Calculations on a (0001)-oriented cobalt titanium trioxide surface (R-3) (outermost layer Co, subsurface 3 O) with r2SCAN+U yield a Co magnetic moment (topmost sites, within atomic spheres) of 2.41 Bohr magnetons.
Calculations on rubidium hexaiodopalladate(IV) (Fm-3m) with r2SCAN+rVV10 yield a distance between the nearest palladium and iodine atoms of 2.70 Å and a distance between the nearest rubidium and iodine atoms of 3.94 Å.
Calculations on a selenium vacancy in diarsenic triselenide (C2/m) (lattice site 4i, frac. coords [0.47, 0, 0.71]) with r2SCAN+rVV10 with HSE06 band edges (remark: further charges may be stable) yield a (0/+2) CTL above the VBM of 0.52 eV and a (0/+2) CTL below the CBM of 0.54 eV.
With DFT-r2SCAN, we obtain for LiHgPS4 (I-4) (at 300 K) a single-grain lattice thermal conductivity κl (a axis, 100 nm grain) of 0.55 W/(m K), a lattice contribution to the thermal conductivity along b within one grain of size 100 nm of 0.55 W/(m K) and a κL ∥ c (within one 100 nm grain) of 0.64 W/(m K).
Calculations on AgTl2I3 (R-3) with r2SCAN+rVV10 (remark: without LO-TO splitting) yield a highest-frequency Γ mode without LO–TO splitting of 131 cm^-1.
With DFT (LDA), we obtain for HfFe4Si3 (P4/mmm) a formation energy per atom of -0.68 eV/atom.
Calculations on Ga3ZnY3Ge2 (P-62m) with DFT-r2SCAN yield an elastic stiffness C11 of 125 GPa, an elastic stiffness C12 of 62.6 GPa, an elastic stiffness C13 of 52.0 GPa, an elastic stiffness C33 of 153 GPa and an elastic stiffness C44 of 51.7 GPa.
Calculations on AuSnIrSe3 (Cmcm) with DFT-r2SCAN yield an occupation n_5d per Au atom of 9.6, an occupied Au 5d band center relative to the Fermi level of -4.13 eV, an occupation n_5s per Sn atom of 1.6, an occupied Sn 5s band center relative to the Fermi level of -6.93 eV, an occupation n_5p per Sn atom of 2.2 and an occupation n_5d per Ir atom of 7.7.